Computed values

compound & symmetry & functional & onset of direct absorption at 1 per μm [eV] & theoretical onset above band gap [eV] & onset of direct absorption at 10 per μm [eV] & direct absorption at 589 nm [per μm] & efficiency of an ideal solar cell 0.5 μm thick by direct absorption [%] \\
\hline
Ac3Al5SnO14 & P321 & r2SCAN shifted to the HSE06 gap & 5.81 & 0.28 & 6.60 & 0.00 & 0.0 \\